Calculated properties

1. Ir1 Sn1 Zr1 in P-62c, hexagonal: DFT-PBE conventional cell volume (18 atoms) 350.3 Å³
2. Ga3 Ti4 in Cmmm, orthorhombic: DFT-r2SCAN conventional cell volume 218.0 Å³, number of formula units Z 2
3. Ba1 Fe1 H6 Mg1 in F-43m, cubic: DFT (LDA) conventional cell volume (36 atoms) 366.9 Å³
4. Se6 Sn2 Ti1 in C2/m, monoclinic: r2SCAN+rVV10 conventional cell volume (Z = 2) 454.0 Å³
5. Fe4 O16 Rh3 Ti1 Zn4 in P-1, triclinic: r2SCAN+U conventional cell volume (Z = 1) 304.4 Å³
6. magnesium germanium diarsenide in Pna21, orthorhombic: r2SCAN+rVV10 conventional cell volume (Z = 4) 392.0 Å³, volume per atom 24.50 Å³
7. Pt1 S6 Sn1 Ti1 in R3, rhombohedral: HSE06+D3(BJ) conventional cell volume (hexagonal axes) 527.6 Å³, number of formula units Z 3
8. Al2 Ga2 P3 Sb1 in R3m, rhombohedral: GFN1-xTB (tight binding) conventional cell volume (hexagonal axes) 551.4 Å³, number of formula units Z 3, volume per atom 22.98 Å³
9. sodium zirconium oxide in Cmmm, orthorhombic: WC conventional cell volume (12 atoms) 154.3 Å³
10. Cu7 O9 Sr2 in P2/m, monoclinic: DFT-HSE06 conventional cell volume 243.0 Å³, number of formula units Z 1, volume per atom 13.50 Å³
11. filled skutterudite PrFe4P12: DFT-r2SCAN conventional cell volume (Z = 2) 474.3 Å³, volume per atom 13.95 Å³
12. Os2 Pa1 Si2 in I4/mmm, tetragonal: DFT-PBEsol conventional cell volume 163.5 Å³, number of formula units Z 2
13. TiNbMo3 in R3m: DFT-r2SCAN conventional cell volume (hexagonal axes, Z = 3) 241.5 Å³
14. NaAgCdSeS in P3m1: vdW-DF2 conventional cell volume (Z = 2) 258.3 Å³
15. Fe1 S1 Se1 in Pmn21, orthorhombic: DFT-r2SCAN conventional cell volume (Z = 2) 89.70 Å³, volume per atom 14.95 Å³
16. Mg2 Pt3 Sc1 in P4/mmm, tetragonal: DFT-PBEsol conventional cell volume 96.31 Å³, number of formula units Z 1, volume per atom 16.05 Å³
17. Co1 Ni2 Pt2 Ru3 in I4mm, tetragonal: DFT-r2SCAN conventional cell volume 208.0 Å³, number of formula units Z 2, volume per atom 13.00 Å³
18. Al2 Cu1 Mg1 Pt2 Zr3 in Amm2, orthorhombic: DFT-r2SCAN conventional cell volume (Z = 2) 319.8 Å³, volume per atom 17.76 Å³
19. sodium metaniobate in R3c, rhombohedral: SevenNet-l3i5 (machine-learned potential) conventional cell volume (hexagonal axes) 377.7 Å³, number of formula units Z 6
20. boron monophosphide in P-6m2, hexagonal: GFN1-xTB (tight binding) conventional cell volume 63.60 Å³, number of formula units Z 2
21. Ga1 Ir1 Sc4 Zn2 in R-3m, rhombohedral: DFT-r2SCAN conventional cell volume (hexagonal axes) 429.4 Å³, number of atoms in the cell 24
22. Al1 B3 P4 in P-43m, cubic: DFT-PBEsol conventional cell volume 109.9 Å³, number of atoms in the cell 8
23. zinc-blende lithium iodide: DFT (LDA) conventional cell volume 238.9 Å³, number of formula units Z 4
24. wurtzite aluminium arsenide: DFT-PBE conventional cell volume 93.97 Å³, number of atoms in the cell 4, volume per atom 23.49 Å³
25. HfNi4Au in F-43m: DFT-r2SCAN conventional cell volume (24 atoms) 307.4 Å³
26. manganese disilicide in P4/mmm, tetragonal: rVV10 conventional cell volume (3 atoms) 39.53 Å³, volume per atom 13.18 Å³
27. Al3 Ga2 In1 Sb6 in P3m1, trigonal: optB88-vdW conventional cell volume (Z = 1) 376.8 Å³, volume per atom 31.40 Å³
28. Ca1 Cl6 Ge1 Na2 in R3, rhombohedral: vdW-DF-C09 conventional cell volume (hexagonal axes) 746.9 Å³, number of formula units Z 3
29. permanganate of potash in Pnma, orthorhombic: DFT-r2SCAN conventional cell volume 375.1 Å³, number of atoms in the cell 24
30. KNiTl(CN)2 in P4/mmm: DFT-r2SCAN conventional cell volume 127.9 Å³, number of formula units Z 1
31. Ir4Sb3AsTe4 in Cm: DFT-HSE06 conventional cell volume 532.7 Å³, number of atoms in the cell 24
32. Pb2SeSO6 in Pm: SevenNet-l3i5 (machine-learned potential) conventional cell volume 162.4 Å³, number of atoms in the cell 10, volume per atom 16.24 Å³